* AsPd₂Pt [Cmcm, No. 63]: r²SCAN mean interband ε2 from 800 to 2500 nm 36
* AlOs₂Sc₃ [P4/mmm, No. 123]: r²SCAN mean interband ε2 from 800 to 2500 nm 22
* SrCa2Pd2Pt7 [R-3m]: r²SCAN mean interband ε2 from 800 to 2500 nm 44
* Al₂PdTa [P4/mmm, No. 123]: r²SCAN mean interband ε2 from 800 to 2500 nm 30